Simulation summary

Sc₄BCl₆ [Pbam], 300 K / r²SCAN / median free path (heat carriers) 26 nm / median speed (heat carriers) 2.5 km/s / median lifetime (heat carriers) 8.8 ps
ScTi₂NiIr₂Al₃ [Amm2] / r²SCAN / states at the Fermi level per eV per atom of its element (Sc 3d) 0.56 / states at the Fermi level per eV per atom of its element (Ti 3d) 0.91 / states at the Fermi level per eV per atom of its element (Ni 3d) 0.48 / states at the Fermi level per eV per atom of its element (Ir 5d) 0.33 / states at the Fermi level per eV per atom of its element (Al 3p) 0.48
Hf₅N₄Te₄ [P2/m] / GGA-PBEsol / energy of formation -1.3 eV per atom
ScInTe₃ (scandium indium telluride) [Cmc2₁] / r²SCAN+rVV10 / mean electron mass 0.52 electron masses
ZnMnFe4O8 [F-43m], gap: HSE06, wavelength: 589, thickness: 500 / an independent-particle absorption spectrum (r²SCAN+U, shifted to HSE06's gap) / theoretical height of the onset of absorption above the band gap 0.43 eV / refractive index at 589 nm 2.44 / birefringence at 589 nm 0.000
Y2Co3Ga9 [Cmcm] / r²SCAN / theoretical band gap 0.0 eV
BaLaAlSe4 [P21/m] / r²SCAN+rVV10 (remark: has imaginary modes; without LO-TO splitting) / top optical phonon 401 cm⁻¹
monoclinic V6C5 [C2/m] / r²SCAN / phonon-limited resistivity at 300 K along the best direction in r2SCAN 25.39 μΩ cm / ratio of the highest to the lowest resistivity by direction in r2SCAN 1.40 / phonon-limited resistivity at 77 K by Ziman's formula in r2SCAN 1.42 μΩ cm / rise of the phonon-limited resistivity with temperature at 300 K 0.493 % per K / Drude lifetime of the electrons at 300 K in r2SCAN 15.2 fs / plasma energy in r2SCAN 3.25 eV
K₄La₃YTe₈ (potassium lanthanum yttrium telluride) [R3̄m] / r²SCAN+rVV10 / electrons per atom (filled shells, K 3p) 6.0 / band centre from the valence band top (filled shells, K 3p) -13.44 eV / electrons per atom (filled shells, La 5d) 1.8 / electrons per atom (filled shells, La 4f) 0.2 / band centre from the valence band top (filled shells, La 4f) -0.76 eV / electrons per atom (filled shells, Y 4d) 1.8
intermetallic ScPd₂Al [P4/mmm] / r²SCAN / reflectance (450 nm) 34 % / reflectance (550 nm) 42 % / reflectance (633 nm) 59 % / reflectance (650 nm) 62 %
SnSiO₃ [P2/c] / r²SCAN / isochoric specific heat at 298 K 0.447 J/(g K)
intermetallic Y₃Mg₃Pd₂Au [P6̄2m] / r²SCAN / energy of formation -0.7 eV per atom
Sr6As3N [P21/c] / r²SCAN+rVV10 / distance to the next valence band 0.00 eV
intermetallic Ti₄ZnGa₃ [Fmmm], (001) surface plane, top layer half a layer of ZnGa, then 2 Ti / r²SCAN / surface energy 2.0 J/m²
SrRuIrAs₂ (strontium ruthenium iridium arsenide) [I4̄m2] / r²SCAN / unscreened plasma energy of free electrons 3.45 eV / least unscreened plasma energy over polarisations 2.62 eV / lowest plasmon 17.31 eV / sunlight absorbed by an opaque piece 54 % / daylight through a 10 nm film 32 % / width of hyperbolic range 0.00 eV
HfNi₂P₂ (hafnium nickel phosphide) [P3̄m1] / vdW-DF-C09 (remark: doubtful: the average over energy may be far from the value at the Fermi level itself, and can even change the other way) / density of states within about 0.2 eV of the Fermi level 0.742 states/eV per atom